Simulation summary

monoclinic CuCoMnSe3 (P21/m); r2SCAN+rVV10; volume of the conventional unit cell: 238.7 Å³; number of formula units Z: 2
monoclinic TlFe2PdCl8 (C2/m); r2SCAN+U+rVV10; cell volume (Z = 2): 630.5 Å³; volume per atom: 26.27 Å³
trigonal Nb2CH2 (P-3m1); DFT (r2SCAN); volume of the unit cell (Z = 1): 46.45 Å³
tetragonal Ge2SbTe2 (I4/mmm); DFT (r2SCAN); conventional cell volume (Z = 4): 545.4 Å³; volume per atom: 27.27 Å³